DFT results

Crystal & Space group & Case & Functional & Result \\
\hline
BaAl$_2$Te$_4$ & I422, tetragonal & - & r2SCAN+rVV10 & bulk modulus 27 GPa \\
ZnO (zinc oxide) & P3m1, trigonal & - & r²SCAN & largest Pockels coefficient 4.25 pm/V; largest n3r 40.2 pm/V; largest n3r over the permittivity along the field 4.27 pm/V \\
C$_5$H$_{11}$Cl$_2$O$_3$V & P-1, triclinic & - & r2SCAN+rVV10 & bulk modulus 14 GPa \\
Sc2PdGe & Fm-3m & - & r²SCAN & absorption of a small sphere in water (400 to 700 nm) 15 μm²/μm³; absorption of a small sphere in water (700 to 1350 nm) 7.9 μm²/μm³ \\
MgZnHfO$_4$ & Imma, orthorhombic & - & r²SCAN & vibrational free energy (50 K) 65 meV/atom; vibrational free energy (100 K) 64 meV/atom; vibrational free energy (200 K) 56 meV/atom; vibrational free energy (298 K) 40 meV/atom; vibrational free energy (600 K) -45 meV/atom; vibrational free energy (1000 K) -213 meV/atom \\
Y$_8$S$_{11}$ & Cmcm, orthorhombic & - & r²SCAN & mean Bader charge (Y) 1.97 e; mean Bader charge (S) -1.43 e \\
Mg$_2$Au$_4$ZnSn & R-3m, rhombohedral & - & r²SCAN & interband ε2 (3 eV) 6.5; interband ε2 (5 eV) 3.7 \\
B2 PdBe & Pm-3m & (210) surface & r²SCAN & work function 4.6 eV \\